Calculated properties

PBEsol gives La2Cu2Sn (Cmmm, orthorhombic) a cell volume of 231.8 Å³, a number of atoms in the cell of 10 and a volume per atom of 23.18 Å³.

r²SCAN gives ThFe2Al3 (Cmmm) a unit-cell volume (Z = 2) of 205.3 Å³ and a volume per atom of 17.11 Å³.

PET-OMAD-S (machine-learned potential) predicts that Hf2AlTiC4 (Pmmm, orthorhombic) has a unit cell volume of 89.83 Å³ and a number of atoms in the cell of 8.

PBE gives CsHoZnTe3 (Cmcm, orthorhombic) a conventional cell volume (24 atoms) of 897.4 Å³.

HSE06 predicts that silver aluminum sulfide (Pmc21, orthorhombic) has a cell volume (8 atoms) of 171.4 Å³ and a volume per atom of 21.42 Å³.

PBE+D3(BJ) gives SiTeO4 (Cmmm) a volume of the unit cell of 135.6 Å³ and a number of formula units Z of 2.

r²SCAN gives NaSnAsTe (P3m1, trigonal) a unit cell volume (4 atoms) of 123.3 Å³.

r²SCAN predicts that RaCa(BO3)F (Cm) has a cell volume V of 638.0 Å³, a number of formula units Z of 6 and a volume per atom of 15.19 Å³.

PBE predicts that MgZn3O4 (P3m1, trigonal) has a unit-cell volume of 98.72 Å³ and a number of formula units Z of 1.

r²SCAN predicts that WRuNi2 (I4/mmm, tetragonal) has a conventional cell volume of 99.89 Å³, a number of formula units Z of 2 and a volume per atom of 12.49 Å³.

HISS predicts that Ca4ZnHg3As4 (P1) has a unit cell volume (12 atoms) of 300.5 Å³ and a volume per atom of 25.04 Å³.

r²SCAN gives Fr2NaEuF6 (Fm-3m, cubic) a unit cell volume of 780.4 Å³ and a number of atoms in the cell of 40.